Task: estimate the PBE0 result for InGa3Al2As2Sb4 in P1 (P1 order with 43% unlike pairs).
Answer: calculated E<sub>g</sub> 1.50 eV

Q: What does r2SCAN give for ScF3 in R-3c?
A: The static ε<sub>r</sub> is 7.5.

Task: estimate the BEEF-vdW result for ZnAlAsSe in R3m (under biaxial strain of -1.5% in the (0001) plane, other dimensions fixed).
Answer: strain energy per atom 5.284 meV/atom and average in-plane stress (tensile positive) -2.357 GPa

Q: What does r2SCAN give for In<sub>5</sub>Ga<sub>3</sub>P<sub>4</sub>As<sub>4</sub> in Cm (under biaxial strain of +1.5% in the (010) plane, other dimensions fixed)?
A: The strain energy per atom is 5.478 meV/atom and the average in-plane stress (tensile positive) is 2.350 GPa.